We ran MACE-MPA-0 (machine-learned potential) on Fe3PtNi2 (Pmma) (remark: without LO-TO splitting) and found that its highest Γ-point phonon frequency is 250 cm^-1.

We ran DFT (PBEsol) on Al2BAs3 (I-4m2) (+1.5% biaxial strain in the (001) plane) (remark: without LO-TO splitting) and found that its highest Γ-point phonon frequency is 570 cm^-1.

When Cu3AsS4 (P-43m) (+0.8% (001) biaxial strain) is calculated with PET-OMAD-S (machine-learned potential) (remark: without LO-TO splitting), the highest Γ-point phonon frequency is 315 cm^-1.

When YbHgSn (P63mc) (-2% biaxial strain in the (0001) plane) is calculated with r2SCAN meta-GGA (remark: without LO-TO splitting), the highest Γ-point phonon frequency is 149 cm^-1.

We ran DFT (PBEsol) on ZnHg3SeTe3 (R3m) (remark: without LO-TO splitting) and found that its highest Γ-point phonon frequency is 181 cm^-1.

We ran r²SCAN+rVV10 on Ag2SnSe3 (Imm2) (remark: has imaginary modes; without LO-TO splitting) and found that its highest Γ-point phonon frequency is 247 cm^-1.

We ran PET-OMat-S (machine-learned potential) on Cu3GeN (Pm-3m) (remark: without LO-TO splitting) and found that its highest Γ-point phonon frequency is 465 cm^-1.

We ran DFT-LDA on ZrPo (P63/mmc) ([1-100] axis strained uniaxially by +1.5%) (remark: without LO-TO splitting) and found that its highest Γ-point phonon frequency is 174 cm^-1.